First-principles data

According to r2SCAN, CuMn2O4 (C2/c) has a unit-cell volume (Z = 4) of 287.3 Å³ and a volume per atom of 10.26 Å³.